Computed values

When Pt2SiGe3 (Pn-3m) is calculated with DFT-PBEsol, the cell volume is 210.0 Å³ and the number of formula units Z is 2. When CdHg$_{6}$Se$_{4}$Te$_{8}$Zn$_{5}$ (Fmm2, #42) is calculated with Stillinger-Weber (force field), the volume of the unit cell is 2815 Å³ and the number of atoms in the cell is 96. When Re3B (Cmcm) is calculated with r²SCAN, at 300 K with vibrations, the unit cell volume (Z = 4) is 198.2 Å³ and the volume per atom is 12.39 Å³. When Hg3ZnTe4 (R3m) is calculated with Stillinger-Weber (force field), the cell volume (hexagonal axes) is 773.4 Å³ and the number of formula units Z is 3. We ran hybrid DFT (HSE06) on Sr3Tb2Si3O12 (Ia-3d) and found that its conventional cell volume (160 atoms) is 2139 Å³ and its volume per atom is 13.37 Å³. When KCuF5 (Imma) is calculated with DFT (r2SCAN), the cell volume V (28 atoms) is 423.9 Å³. We ran hybrid DFT (HSE06) on AgNi$_{2}$Sn$_{4}$ (C2/m, #12) and found that its volume of the conventional unit cell (Z = 2) is 276.5 Å³. When BaNi$_{2}$Pt$_{2}$Sr (Imm2, #44) is calculated with r²SCAN+rVV10, the cell volume V (12 atoms) is 223.3 Å³. We ran DFT-PBEsol on O$_{8}$Sn$_{3}$Zr (I$\bar{4}$2m, #121) and found that its unit cell volume (24 atoms) is 273.5 Å³ and its volume per atom is 11.40 Å³. We ran DFT-PBEsol on Al$_{2}$CoMn (P4/mmm, #123) and found that its conventional cell volume is 47.12 Å³, its number of formula units Z is 1 and its volume per atom is 11.78 Å³. We ran mBEEF on GaInAl2O6 (P-3m1) and found that its volume of the unit cell (10 atoms) is 102.1 Å³. We ran optB88-vdW on NbO$_{8}$TiV$_{2}$ (Immm, #71) and found that its cell volume is 257.3 Å³, its number of atoms in the cell is 24 and its volume per atom is 10.72 Å³. When calcite-type AlBO3 (R-3c) is calculated with DFT-PBEsol, the volume of the unit cell (hexagonal axes, 30 atoms) is 239.8 Å³. We ran PET-OMat-S (machine-learned potential) on PdMg4 (Ccce) and found that its unit-cell volume (20 atoms) is 447.3 Å³. We ran DFT (r2SCAN) on MgRh2H5 (I4mm) and found that its unit cell volume is 132.5 Å³ and its number of formula units Z is 2. When MgAs4O8 (P-1) is calculated with MACE-MPA-0 (machine-learned potential), the volume of the unit cell is 197.2 Å³ and the number of atoms in the cell is 13. We ran DFT-PBE on ilmenite CdTiO3 (R-3) and found that its cell volume V (hexagonal axes) is 365.6 Å³ and its number of formula units Z is 6. When NbS$_{3}$TeW (Pmm2, #25) is calculated with vdW-DF-cx, the unit cell volume (Z = 2) is 243.8 Å³ and the volume per atom is 20.32 Å³. When Rh$_{2}$Ru$_{4}$TaTi (P4/mmm, #123) is calculated with DFT-PBEsol, the cell volume V is 112.2 Å³ and the number of atoms in the cell is 8. We ran rVV10 on Cl$_{4}$GeMn (C2/m, #12) and found that its volume of the conventional unit cell (12 atoms) is 292.4 Å³ and its volume per atom is 24.37 Å³. When ZrSi (Cmmm) is calculated with DFT-PBE, the unit cell volume (4 atoms) is 72.95 Å³ and the volume per atom is 18.24 Å³. When AlGaSe$_{4}$Sr (P4/nbm, #125) is calculated with DFT (r2SCAN), the cell volume V (Z = 2) is 379.5 Å³ and the volume per atom is 27.11 Å³. We ran DFT-PBEsol on Ga$_{2}$NiPdV$_{12}$ (Fm$\bar{3}$, #202) and found that its volume of the conventional unit cell is 831.5 Å³ and its number of atoms in the cell is 64. We ran PBE+D3(BJ) on HfZrS2Se2 (P-3m1) and found that its cell volume (6 atoms) is 137.6 Å³.